[r²SCAN+rVV10 with HSE06 band edges] Tl2HfSe3 in P21/m, F on Se's site, site 2e at 0.13 0.25 0.69, in the growth that favours it most: ΔE_f(q = +1) with the Fermi energy at the VBM = -0.06 eV, ΔE_f(q = 0) with the Fermi energy at the VBM = 0.95 eV
[r²SCAN with HSE06 band edges] BiCuPdSe3 in P212121, Ho on Bi's site, in the growth that favours it most: ΔH_f (E_F = E_VBM + E_g/2) = 1.16 eV
[r²SCAN+rVV10] trigonal Ta2C(0001)/rhombohedral CsICl2(01-12) interface (remark: this method failed a lab check: work of separation): work of interfacial separation = 2.55 J/m^2
[r2SCAN] Hf2TiZn in P4/mmm: real part of the dielectric function at 633 nm = 5.4, imaginary relative permittivity (2nk) at 633 nm = 18